r²SCAN+rVV10 with HSE06 band edges predicts that orthorhombic Bi2TeO6(010) on a pyrochlore Ca2Ta2O7(100) substrate has a valence offset (film less substrate) of -0.683 eV and a conduction offset (film less substrate) of -1.43 eV. HLE17 gives SnPb4S2Te3 [I4mm] a calculated band gap of 0.70 eV. DFT (r2SCAN) gives cubic Sc2PdAl [Fm-3m] a states at the Fermi level per eV per atom of its element (Sc 3d) of 0.60, a states at the Fermi level per eV per atom of its element (Pd 4d) of 0.34 and a states at the Fermi level per eV per atom of its element (Al 3p) of 0.51. DFT (r2SCAN) predicts that triclinic Ca4AsP11 [P1] (-1% (100) biaxial strain) has an energy relative to the unstrained cell of 1.072 meV/atom and a mean in-plane stress, positive in tension of -0.768 GPa. DFT (r2SCAN) gives cubic Ti2VW [F-43m] a largest atomic moment of 1.13 μB, a magnetisation of 0.44 T, a size of the spin polarisation at Fermi level of 4 % and a lead of parallel spins over the best other order of 39 meV per magnetic atom. r²SCAN+U predicts that NaSr2PuO6 [P21/c] has a field gradient Vzz (Na) of -0.28 ×10²¹ V/m², a field gradient's asymmetry (Na) of 0.57, a quadrupole coupling size (Na) of 0.702 MHz, a highest NQR line (Na) of 0.369 MHz, a field gradient Vzz (Sr) of -4.63 ×10²¹ V/m² and a field gradient's asymmetry (Sr) of 0.43. DFT-PBEsol gives orthorhombic IrRu2 [Immm] a volume of 13.6 Å³/atom. r²SCAN+U gives triclinic AgFe2Mo3O12 [P-1] a density of 4.52 g/cm³ and an energy above competing phases of 19 meV/atom.